Simulation summary

Ta3Mn [Cmmm] by r²SCAN+rVV10 → unit cell volume 128.6 Å³, number of formula units Z 2
Ba1 Cl5 Pt1 [C2/c] by r²SCAN+rVV10 → unit cell volume (Z = 4) 689.4 Å³
Si8 Ta1 W2 Zr1 [C222] by GGA-PBE → unit cell volume 353.6 Å³, number of formula units Z 2
Ca1 Nb1 O4 [P1̄] by HSEsol → unit cell volume 165.1 Å³, number of formula units Z 2
Se1 Sr2 Te1 [R3̄m] by LDA → unit cell volume (hexagonal axes) 379.1 Å³, number of formula units Z 3
cubic GaP by GGA-PBE → unit cell volume 167.1 Å³, number of atoms in the cell 8
O6 Pb2 Ti1 Zr1 [P4mm] by LDA+U (remark: doubtful: it relaxed to a cell whose proportions differ from the given one's by over 8%) → unit cell volume 131.1 Å³, number of atoms in the cell 10
Au1 Pd4 [C2/m] by optB88-vdW → unit cell volume (10 atoms) 158.9 Å³
Cs3 Pb1 Pd4 Sn1 [Cm] by r²SCAN+rVV10 → unit cell volume (18 atoms) 712.1 Å³
Al3 In1 Sb5 Tl1 [Imm2] by r²SCAN → unit cell volume (20 atoms) 639.4 Å³, volume per atom 31.97 Å³
GaAl2P3 [P3m1] by WC → unit cell volume (6 atoms) 123.8 Å³
As1 In1 Mg1 Te1 [R3m] by r²SCAN → unit cell volume (hexagonal axes, 12 atoms) 371.2 Å³
Cu3ScS3 [P63/mmc] by HSE → unit cell volume 235.3 Å³, number of formula units Z 2
Hf1 O6 Sr2 Zr1 [P4/mmm] by PBE+U → unit cell volume 144.1 Å³, number of atoms in the cell 10
Cu2 Lu1 O4 Y1 [R3̄m] by optB86b-vdW → unit cell volume (hexagonal axes) 359.5 Å³, number of atoms in the cell 24
Mo3 Ti1 [R3̄m] by GGA-PBEsol → unit cell volume (hexagonal axes) 183.2 Å³, number of formula units Z 3
Co1 Cr1 Te2 [P3̄m1] by GGA-PBEsol → unit cell volume 76.25 Å³, number of formula units Z 1, volume per atom 19.06 Å³
Mo1 S3 Se3 W2 [Cm] by PBE+D3(BJ) → unit cell volume (Z = 2) 335.3 Å³
Ag1 Al1 Ge1 O4 [I4̄] by MACE-MPA-0 (machine-learned potential) → unit cell volume (Z = 6) 633.0 Å³
Ge3 N8 Sn3 [P6̄] by GGA-PBE → unit cell volume 205.7 Å³, number of formula units Z 1
wurtzite ZnTe [P6₃mc] by r²SCAN+D3(BJ) → unit cell volume (4 atoms) 111.0 Å³
Ge1 Nb2 Sb2 Si1 [P4̄m2] by r²SCAN-L → unit cell volume 112.9 Å³, number of formula units Z 1
Mo1 O6 W1 [P4mm] by r²SCAN → unit cell volume 112.5 Å³, number of formula units Z 1, volume per atom 14.07 Å³
As2 B3 In1 Sb2 [R3m] by HSE → unit cell volume (hexagonal axes, Z = 3) 459.1 Å³